compound; symmetry; case; method; result; experiment
W3MoS8; #187; -; r2SCAN+rVV10 and r2SCAN; "single-crystal elastic constant C11 250 GPa; single-crystal elastic constant C12 59.9 GPa; single-crystal elastic constant C13 10.1 GPa; single-crystal elastic constant C33 49.0 GPa; single-crystal elastic constant C44 15.8 GPa"; -
ZnO; -; -; LDA; calculated VBM–CBM gap 0.7 eV; band gap = 3.44 eV (0 K, direct)
Ba7SrCu7CoO24; R3m; -; r2SCAN; net spin moment 0.1 μB/atom; -
FeCo8; #139; -; PBEsol+DMFT at 600 K with a fixed double counting, paramagnetic; "calculated paramagnetic-phase band gap from dynamical mean-field theory 0.0 eV; largest single-axis instantaneous local moment from dynamical mean-field theory 2.46 μ_B; largest dynamically screened local magnetic moment along a single axis in the paramagnetic phase (DMFT) 1.94 μ_B"; -
Y4C7; P21/c; interstitial H; HSE06; "(+/0) thermodynamic transition level above the valence band edge 1.17 eV; donor ionization energy (+/0) 0.01 eV"; -
AgBiSb2Te4; Cmmm; -; PBEsol; volume 29 Å3/atom; -
Sc2RuNi; #123; -; HSE06; min. optical phonon freq. at Γ (imag. as negative) 144.2 cm-1; -
Ba3Co10O17; #166; -; r2SCAN+U; "average phonon frequency of the Ba atoms 101 cm-1; average phonon frequency of the Co atoms 290 cm-1; average phonon frequency of the O atoms 425 cm-1"; -